formula, symmetry, theory, remark, result
Hf2N2S, P-3m1, DFT (r2SCAN), -, clamped-ion dielectric permittivity ε(∞) 7.92; ionic part of the relative permittivity 14.8; n 2.81; optical birefringence 0.023; sub-gap reflectivity R 0.226; electronic part of the polarisability (αel) 11.9 Å³ per formula unit
CuTa2O6, C2/m, "HSE06, on the structure from r2SCAN+U", -, clamped-ion dielectric permittivity ε(∞) 4.56
Bi2S3O12, R-3c, DFT (r2SCAN), has imaginary modes, clamped-ion dielectric permittivity ε(∞) 2.83; n 1.68; optical birefringence 0.033; sub-gap reflectivity R 0.065; electronic part of the polarisability (αel) 26.8 Å³ per formula unit; highest polar LO phonon frequency 1247 cm^-1
MgMoO4·H2O, P-1, DFT (r2SCAN), -, clamped-ion dielectric permittivity ε(∞) 2.84; ionic part of the relative permittivity 3.51; n 1.69; optical birefringence 0.045; sub-gap reflectivity R 0.065; electronic part of the polarisability (αel) 9.62 Å³ per formula unit
YSbO4, P-1, DFT (r2SCAN), -, clamped-ion dielectric permittivity ε(∞) 4.01; ionic part of the relative permittivity 9.85; n 2.00; optical birefringence 0.052; sub-gap reflectivity R 0.112; electronic part of the polarisability (αel) 8.97 Å³ per formula unit
Gd3NiAlS7, P63, r2SCAN and HSE06, -, clamped-ion dielectric permittivity ε(∞) 6.43; ionic part of the relative permittivity 8.56; n 2.54; optical birefringence 0.025; sub-gap reflectivity R 0.189; electronic part of the polarisability (αel) 38.3 Å³ per formula unit
AgPN2, I-42d, DFT (r2SCAN), -, clamped-ion dielectric permittivity ε(∞) 5.52; ionic part of the relative permittivity 5.63; n 2.35; optical birefringence 0.057; sub-gap reflectivity R 0.162; electronic part of the polarisability (αel) 6.33 Å³ per formula unit
Zn2GeTe4, I-42m, hybrid DFT (HSE06), -, clamped-ion dielectric permittivity ε(∞) 8.65; n 2.94; optical birefringence 0.070; sub-gap reflectivity R 0.243; electronic part of the polarisability (αel) 36.3 Å³ per formula unit
TlCd(NO2)3, R3, DFT (r2SCAN), -, clamped-ion dielectric permittivity ε(∞) 3.29; ionic part of the relative permittivity 7.41; n 1.81; optical birefringence 0.004; sub-gap reflectivity R 0.084; electronic part of the polarisability (αel) 15.8 Å³ per formula unit
RbMgPO4, Pnma, DFT (r2SCAN), has imaginary modes, clamped-ion dielectric permittivity ε(∞) 2.24; n 1.50; optical birefringence 0.005; sub-gap reflectivity R 0.040; electronic part of the polarisability (αel) 8.07 Å³ per formula unit; highest polar LO phonon frequency 1196 cm^-1
Ag2ZnS4C4N4, C2/c, DFT (r2SCAN), -, clamped-ion dielectric permittivity ε(∞) 3.38; ionic part of the relative permittivity 1.57; n 1.84; optical birefringence 0.245; sub-gap reflectivity R 0.087; electronic part of the polarisability (αel) 32.0 Å³ per formula unit
CuLaCaSe3, Cmcm, hybrid DFT (HSE06), -, clamped-ion dielectric permittivity ε(∞) 6.59; n 2.57; optical birefringence 0.121; sub-gap reflectivity R 0.193; electronic part of the polarisability (αel) 23.1 Å³ per formula unit